Simulation summary

[r²SCAN] monoclinic Pd6Au3In (space group No. 11): average Pd Bader charge = -0.08 e, average Au Bader charge = -0.11 e, average In Bader charge = 0.83 e
[MACE-MPA-0+D3(BJ) (machine-learned potential)] monoclinic HfSnPt2Se8 (space group No. 10): bulk elastic modulus = 47 GPa
[r²SCAN] Se_Si substitutional impurity at the Er3Si5(0001)∥Si(111) interface, 1.3×10¹⁴ cm⁻² (remark: a lone dopant may differ; an idealized interface; this method failed its lab check): electron barrier height = 0.07 eV, p-type Schottky barrier height = 0.71 eV
[r²SCAN+U] monoclinic Li2HgNiF6 (space group No. 14): average volume per atom = 11 Å^3/atom
[HSEsol] (11-20)-oriented rhombohedral CdIn4Sb4S surface (space group No. 160), film thickness 4.5 Å: surface EA = 3.6 eV
[r²SCAN+rVV10] tetragonal CaIn2Te4 (space group No. 97), T/K = 300: 100 × F_cubic/F_harmonic at classical thermal displacements = 21, percentage contribution of four-phonon processes to the scattering of heat-carrying phonons = 18, percentage contribution of tunneling to thermal conductivity = 17
[r²SCAN] monoclinic Sr3RhZn3 (space group No. 12): NN Rh–Zn separation = 2.53 Å, nearest-neighbour spacing d(Zn–Zn) = 2.65 Å, NN Sr–Zn separation = 3.14 Å
[HSE06 + SOC] C6H5NO7PbS (space group P-1), electrons (remark: The electrons are so heavy that they may hop rather than move in bands, which the calculation assumes): thermopower S with 1e+18 carriers/cm³ at room temperature = -688 μV/K, thermopower S with 1e+19 carriers/cm³ at room temperature = -489 μV/K, thermopower S with 1e+20 carriers/cm³ at room temperature = -291 μV/K, thermopower S with 1e+21 carriers/cm³ at room temperature = -93 μV/K
[HSE06] PbSb2O6-type CaSb2O6: calculated energy band gap = 4.7 eV; vs experimental value: band gap = 3.6 eV (layered structure)
[r²SCAN shifted to the HSE06 gap] K2NiVS4 (space group Fddd): a-axis refractive index at 589 nm = 2.98, index of refraction for b-polarized light (589 nm) = 2.88, real part of the refractive index for E ∥ c at 589 nm = 2.28
[r²SCAN] tetragonal La2CoGaSn (space group No. 123): principal component of the electric field gradient at the lanthanum site = 17.1 ×10²¹ V/m², EFG asymmetry (La) = 0.41, size of the La NMR quadrupolar coupling CQ = 85.4 MHz, highest La NQR frequency = 18.0 MHz, principal component of the electric field gradient at the cobalt site = -16.7 ×10²¹ V/m², EFG asymmetry (Co) = 0.00
[r²SCAN+rVV10] a-Ge0.36As0.3Te0.34 (remark: a learned potential made the glass): density ρ = 5.29 g/cc
[r²SCAN+rVV10] Sn(SeO3)2 (space group P21/c): magnetization M = 0.0 μB per atom
[r²SCAN+rVV10] lithium(110) on beryllium selenide (110) (remark: this method failed a lab check: work of separation): W_sep = 0.787 J m-2
[the study of a defect in HSE06 (with r²SCAN's lattice and size correction)] trigonal Ti3Te2O12 (space group No. 150), V_O: EC − ED (HSE06) = 1.59 eV
[r²SCAN] tetragonal La2RuAuC (space group No. 123): number of electrons in occupied 5d states per Au atom = 9.6, Au 5d-band center vs. EF (occupied states) = -4.63 eV, number of electrons in occupied 2p states per C atom = 3.2, C 2p-band center vs. EF (occupied states) = -3.01 eV